| Compound | Symmetry | Theory | Electron mass (at 6° from the normal to the ab plane) [m_e] |
|---|---|---|---|
| K5AmO6 | #12 | DFT (r2SCAN) | 20 |